## Co$_{4}$TiGe$_{3}$ (space group #139)
optB88-vdW results
remark: another spin order may be lower
total spin moment: 2.84 μB per formula unit

## EuMn₂Sb₂ (space group P3̄m1, trigonal)
r2SCAN+SOC results
remark: not the ground state
magnetic moment: 15.45 μB/formula unit

## Bi24V2O41 (space group P222)
DFT-PBEsol results
net magnetic moment: 0.00 μB/formula unit

## BiRuO$_{3}$ (space group #221)
DFT-HSE06 results
remark: another spin order may be lower
total magnetic moment per formula unit: 1.10 μB